Calculated properties

CoIrZr2 [Amm2]
functional: DFT-r2SCAN
Néel transition temperature: 261 K
mean-field estimate of the ordering temperature: 375 K
Curie–Weiss temperature: 160 K

AlC2Ta3 MAX phase, arsenic dissolved at low concentration
functional: DFT-r2SCAN
dilute heat of solution of As: 0.74 eV
solution enthalpy ΔH_sol of As at the solid solubility limit: 1.63 eV
lattice volume change per dissolved arsenic atom: -1.3 Å^3

Cl4I2NbRb2 [Fmmm]
functional: r2SCAN+rVV10
energy above the convex hull: 17 meV atom⁻¹
atomization energy per atom: 3.53 eV per atom
density: 3.72 g cm⁻³
spin-orbit-corrected formation energy per atom: -1.683 eV per atom

Pt3RhSc4 [P4/mmm]
functional: DFT-r2SCAN
Im ε_inter at ħω = 3 eV: 4.2
Im ε_inter at ħω = 5 eV: 16

C12Sb2Y3 [P-3m1]
functional: rev-vdW-DF2
formation energy from the elements: -0.33 eV per atom

AgSb [P2_1/m]
functional: HISS
calculated bandgap: 0.00 eV

Cu3PtSr2 [Pmm2]
functional: DFT-r2SCAN
occupation n_5d per Pt atom: 9.5
centroid of the occupied Pt 5d PDOS (E_F = 0): -2.85 eV
occupation n_3d per Cu atom: 9.8
centroid of the occupied Cu 3d PDOS (E_F = 0): -2.76 eV

MgTaZn6 [Fm-3m]
functional: DFT-r2SCAN
calculated bandgap: 0.00 eV

4H-silicon carbide, aluminum incorporated on the silicon sublattice next to fluorine in an interstitial position
functional: DFT-r2SCAN
remark: at or just beyond a band edge in HSE06
(1+/0) donor level above the valence band: -0.21 eV

C2H3O3PPb [R-3]
functional: r2SCAN+rVV10
C11: 30.1 GPa
C12: 8.7 GPa
C13: 6.4 GPa
C33: 93.4 GPa
C44: 8.7 GPa
C14: -0.1 GPa

MgMn4Ti5 [P4/mmm]
functional: DFT-r2SCAN
log-log slope of magnetic moment versus volume: 5.30
bulk modulus (K): 89.3 GPa

La2YSnSb [Pmc21]
functional: PET-MAD-S 1.6 (machine-learned potential)
cell volume per atom: 32.2 A^3/atom